potassium calcium vanadium oxide (KCaVO₄) (space group Cmcm) was studied in DFT-r2SCAN, where its 50 K vibrational entropy equals 11.2 J/(mol K), its 100 K vibrational entropy equals 42.7 J/(mol K), its 200 K vibrational entropy equals 106.4 J/(mol K), its 298 K vibrational entropy equals 156.8 J/(mol K), its 600 K vibrational entropy equals 261.1 J/(mol K) and its 1000 K vibrational entropy equals 345.8 J/(mol K).
barium oxide chloride (Ba₄OCl₆) (space group P6₃mc) was studied in r2SCAN+rVV10, where its 50 K vibrational entropy equals 65 J/(mol K), its 100 K vibrational entropy equals 174 J/(mol K), its 200 K vibrational entropy equals 331 J/(mol K), its 298 K vibrational entropy equals 433 J/(mol K), its 600 K vibrational entropy equals 620 J/(mol K) and its 1000 K vibrational entropy equals 759 J/(mol K).
Within DFT-r2SCAN, ZnAuF6 (space group P21/c) is found to have a 50 K vibrational entropy of 21.6 J/(mol K), a 100 K vibrational entropy of 66.4 J/(mol K), a 200 K vibrational entropy of 149.6 J/(mol K), a 298 K vibrational entropy of 212.8 J/(mol K), a 600 K vibrational entropy of 340.8 J/(mol K) and a 1000 K vibrational entropy of 440.0 J/(mol K).
gold monofluoride (AuF) (space group P2₁/m) was studied in r2SCAN+rVV10, where its 50 K vibrational entropy equals 9.2 J/(mol K), its 100 K vibrational entropy equals 23.6 J/(mol K), its 200 K vibrational entropy equals 47.4 J/(mol K), its 298 K vibrational entropy equals 64.4 J/(mol K), its 600 K vibrational entropy equals 97.4 J/(mol K) and its 1000 K vibrational entropy equals 122.4 J/(mol K).